Simulation summary

Formula, Symmetry, measured, Theory, Result
Sc2PbS, R-3m, -, "r2SCAN, harmonic, at constant volume", harmonic heat capacity at 298 K by r2SCAN 91.6 J/(mol K)
orthorhombic Ca₂Ni₂O₅, "Pbam, No. 55", -, r2SCAN+U, energy above hull 98 meV/atom; states at Fermi level 0.25 per eV per atom; unenhanced Sommerfeld coefficient 5.31 mJ/(mol K²); density 4.60 g/cm³
tetragonal PtS (platinous sulfide), "P4₂/mmc, No. 131", "heat capacity 10.37 cal/(mol K) (298 K), standard entropy 13.16 cal/(mol K) (cooperite, 298.15 K)", PET-OMAD-S (machine-learned potential), mean linear thermal expansion coefficient at 300 K 7.712 10⁻⁶/K; mean Grüneisen parameter at 300 K 1.444; heat capacity at constant pressure at 300 K 44.06 J/(mol K); entropy at 298.15 K 59.68 J/(mol K)
Ba2CaMnN4, Pbca, -, DFT (r2SCAN), energy above hull 0.0 meV/atom; cohesive energy 4.48 eV/atom; states at Fermi level 0.30 per eV per atom; unenhanced Sommerfeld coefficient 5.76 mJ/(mol K²); density 5.01 g/cm³